DFT results

Compound, Symmetry, Theory, "n-type PF_max (averaged over directions, model fitted to full electron-phonon matrix elements) [μW/(cm K²)]"
Zn4O3Se, I-42m, "a model fitted to full electron-phonon transport (PBEsol, on bands fitted to HSE06's)", 5.8